DFT results

1. ScRhPdSn (F-43m): hybrid DFT (HSE06) calculated band gap 0.00 eV
2. La$_{8}$AgIn$_{2}$ (Immm): DFT (r2SCAN) EFG tensor eigenvalue V$_{zz}$ for Ag 5.13 ×10²¹ V/m², η$_{Q}$(Ag) 0.84, EFG tensor eigenvalue V$_{zz}$ for In -3.69 ×10²¹ V/m², η$_{Q}$(In) 0.17, magnitude of the In quadrupole coupling constant 68.9 MHz, highest pure quadrupole resonance frequency of indium 11.5 MHz
3. LaAuZn2Ge (I4mm), (100) surface, 6.3 Å film: r²SCAN+SOC calculated band gap 0.00 eV
4. MgAg$_{2}$SnSe$_{4}$ (I-42m), +1.5% (110) biaxial strain: DFT (r2SCAN) strain energy per atom 2.799 meV/atom, average in-plane normal stress (+ tensile, − compressive) 1.120 GPa
5. HfTaIn$_{4}$ (P4/mmm), +2% biaxial strain parallel to (001), zero out-of-plane strain: DFT (PBEsol) lowest zone-center optical phonon frequency (negative if imaginary) 60.85 cm⁻¹
6. Tl$_{2}$CdGeTe$_{4}$ (I-42m), p-type carriers: r²SCAN+SOC (remark: The undoped crystal's own electrons and holes change the coefficient by 10 μV/K or more up to 10¹⁹ per cm³ at 600 K and up to 10¹⁹ at 900 K, and the second set's often at heavier doping and lower temperature too. Those values, of which some even have their sign reversed, hang on the gap, and on giving electrons and holes the same relaxation time. r2SCAN usually makes a gap too narrow. HSE06 gives these bands a gap of 0.59 eV) Seebeck coefficient (1e+18 cm⁻³ doping, 900 K) -98 μV/K, Seebeck coefficient (1e+19 cm⁻³ doping, 900 K) 83 μV/K, Seebeck coefficient (1e+20 cm⁻³ doping, 900 K) 191 μV/K, Seebeck coefficient (1e+21 cm⁻³ doping, 900 K) 92 μV/K
7. BaW$_{2}$TeO$_{9}$ (P2$_{1}$), H at an interstitial site: hybrid DFT (HSE06) transition level ε(+1/0) measured from the VBM 3.53 eV, transition level ε(+1/0) measured down from the CBM 1.08 eV, transition level ε(0/-1) measured from the VBM 3.76 eV, transition level ε(0/-1) measured down from the CBM 0.85 eV
8. Na2CuMgCl5 (Cmc21): r²SCAN shifted to the HSE06 gap RI at 589 nm (along a) 1.72, b-axis refractive index at 589 nm 1.72, n$_{c}$(589 nm) 1.71